First-principles data

Q: What does r²SCAN give for LaNi2Si (R-3m, #166)?
A: The unscreened Drude plasma frequency ħω_p is 4.97 eV, the minimum principal-axis bare plasma energy ħω_p,min is 3.20 eV, the lowest bulk plasmon energy is 13.68 eV, the quasi-static Q_LSPR (−ε1/ε2) at 633 nm is 0.44, the opaque-surface solar absorptance α_sol is 40 % and the daylight transmission at 10 nm thickness is 33 %.

Q: What does r²SCAN give for SrCu6P2 (P4/mmm, #123)?
A: The unscreened Drude plasma frequency ħω_p is 4.94 eV, the minimum principal-axis bare plasma energy ħω_p,min is 4.47 eV, the lowest bulk plasmon energy is 15.02 eV, the quasi-static Q_LSPR (−ε1/ε2) at 633 nm is 0.22, the opaque-surface solar absorptance α_sol is 47 % and the daylight transmission at 10 nm thickness is 40 %.

Task: estimate the r²SCAN result for W2Mo (I4/mmm, #139).
Answer: unscreened Drude plasma frequency ħω_p 7.66 eV, lowest bulk plasmon energy 10.54 eV, opaque-surface solar absorptance α_sol 37 %, daylight transmission at 10 nm thickness 16 %, spectral width of the indefinite-permittivity range 0.00 eV and average imaginary part of the interband relative permittivity (800–2500 nm) 20

Q: What does r²SCAN give for NiRu3P2 (Pmc21, #26)?
A: The unscreened Drude plasma frequency ħω_p is 2.48 eV, the minimum principal-axis bare plasma energy ħω_p,min is 2.17 eV, the opaque-surface solar absorptance α_sol is 43 %, the daylight transmission at 10 nm thickness is 20 %, the spectral width of the indefinite-permittivity range is 0.00 eV and the average imaginary part of the interband relative permittivity (800–2500 nm) is 44.

Task: estimate the r²SCAN result for Ag2Au3Al (Cmmm, #65).
Answer: unscreened Drude plasma frequency ħω_p 7.33 eV, minimum principal-axis bare plasma energy ħω_p,min 7.09 eV, quasi-static Q_LSPR (−ε1/ε2) at 633 nm 1.8, opaque-surface solar absorptance α_sol 19 %, daylight transmission at 10 nm thickness 35 % and spectral width of the indefinite-permittivity range 0.00 eV

Task: estimate the r²SCAN result for BaMg4Au4 (P42/nmc, #137).
Answer: unscreened Drude plasma frequency ħω_p 4.38 eV, lowest bulk plasmon energy 8.05 eV, quasi-static Q_LSPR (−ε1/ε2) at 633 nm 1.1, opaque-surface solar absorptance α_sol 28 %, daylight transmission at 10 nm thickness 34 % and spectral width of the indefinite-permittivity range 0.00 eV

Q: What does r²SCAN give for ZrNiAs (P-6m2, #187)?
A: The unscreened Drude plasma frequency ħω_p is 4.19 eV, the minimum principal-axis bare plasma energy ħω_p,min is 4.02 eV, the lowest bulk plasmon energy is 17.45 eV, the opaque-surface solar absorptance α_sol is 52 %, the daylight transmission at 10 nm thickness is 28 % and the spectral width of the indefinite-permittivity range is 0.00 eV.

Q: What does r²SCAN give for Sc3Ni7Cu2 (R-3m, #166)?
A: The unscreened Drude plasma frequency ħω_p is 2.81 eV, the minimum principal-axis bare plasma energy ħω_p,min is 2.64 eV, the lowest bulk plasmon energy is 9.94 eV, the quasi-static Q_LSPR (−ε1/ε2) at 633 nm is 0.44, the opaque-surface solar absorptance α_sol is 34 % and the daylight transmission at 10 nm thickness is 23 %.

Task: estimate the r²SCAN result for Pt3Cu (R-3m, #166).
Answer: unscreened Drude plasma frequency ħω_p 7.37 eV, minimum principal-axis bare plasma energy ħω_p,min 5.24 eV, quasi-static Q_LSPR (−ε1/ε2) at 633 nm 0.85, opaque-surface solar absorptance α_sol 23 %, daylight transmission at 10 nm thickness 20 % and spectral width of the indefinite-permittivity range 0.00 eV

Q: What does r²SCAN give for YScRh2 (P4/mmm, #123)?
A: The unscreened Drude plasma frequency ħω_p is 4.73 eV, the minimum principal-axis bare plasma energy ħω_p,min is 4.67 eV, the lowest bulk plasmon energy is 10.92 eV, the quasi-static Q_LSPR (−ε1/ε2) at 633 nm is 0.47, the opaque-surface solar absorptance α_sol is 40 % and the daylight transmission at 10 nm thickness is 45 %.

Task: estimate the r²SCAN result for Ca4ZnTa3N8 (R-3m, #166).
Answer: unscreened Drude plasma frequency ħω_p 3.34 eV, minimum principal-axis bare plasma energy ħω_p,min 3.09 eV, lowest bulk plasmon energy 1.12 eV, photon-energy span of the clear window above the plasmon 0.11 eV, opaque-surface solar absorptance α_sol 69 % and daylight transmission at 10 nm thickness 69 %

Q: What does r²SCAN give for Mg3NiIn (Pmma)?
A: The unscreened Drude plasma frequency ħω_p is 5.24 eV, the minimum principal-axis bare plasma energy ħω_p,min is 4.39 eV, the lowest bulk plasmon energy is 11.78 eV, the quasi-static Q_LSPR (−ε1/ε2) at 633 nm is 0.52, the opaque-surface solar absorptance α_sol is 26 % and the daylight transmission at 10 nm thickness is 16 %.

Q: What does r²SCAN give for TaGa2 (Cmcm, #63)?
A: The unscreened Drude plasma frequency ħω_p is 4.68 eV, the minimum principal-axis bare plasma energy ħω_p,min is 3.72 eV, the lowest bulk plasmon energy is 17.08 eV, the opaque-surface solar absorptance α_sol is 47 %, the daylight transmission at 10 nm thickness is 23 % and the spectral width of the indefinite-permittivity range is 0.00 eV.

Task: estimate the r²SCAN result for Mg4Pd5Sn6 (R3m).
Answer: unscreened Drude plasma frequency ħω_p 6.06 eV, minimum principal-axis bare plasma energy ħω_p,min 5.38 eV, lowest bulk plasmon energy 14.16 eV, quasi-static Q_LSPR (−ε1/ε2) at 633 nm 1.2, opaque-surface solar absorptance α_sol 27 % and daylight transmission at 10 nm thickness 44 %

Q: What does r²SCAN give for KPtF6 (R-3, #148)?
A: The unscreened Drude plasma frequency ħω_p is 0.75 eV, the minimum principal-axis bare plasma energy ħω_p,min is 0.61 eV, the lowest bulk plasmon energy is 0.72 eV, the photon-energy span of the clear window above the plasmon is 1.25 eV, the opaque-surface solar absorptance α_sol is 89 % and the daylight transmission at 10 nm thickness is 82 %.

Q: What does r²SCAN+rVV10 give for CsYAuTe3 (Cmcm, #63)?
A: The unscreened Drude plasma frequency ħω_p is 2.02 eV, the minimum principal-axis bare plasma energy ħω_p,min is 0.29 eV, the lowest bulk plasmon energy is 1.50 eV, the photon-energy span of the clear window above the plasmon is 0.00 eV, the opaque-surface solar absorptance α_sol is 71 % and the daylight transmission at 10 nm thickness is 80 %.